DFT results

According to PET-OMat-S (machine-learned potential), B<sub>2</sub>NP in P-3m1, no. 164 has a unit-cell volume of 31.31 Å³ and a number of formula units Z of 1.
According to r2SCAN meta-GGA, Na<sub>3</sub>Nd<sub>2</sub>YS<sub>6</sub> in C2/m, no. 12 has a conventional cell volume of 573.1 Å³ and a number of formula units Z of 2.